First-principles data

anti-K2NiF4-type Sr4P2O
functional: the RPA on formation and cohesion (on r2SCAN's orbitals)
RPA formation energy: -1.77 eV/atom
cohesive energy E_coh from ACFDT-RPA: 3.95 eV/atom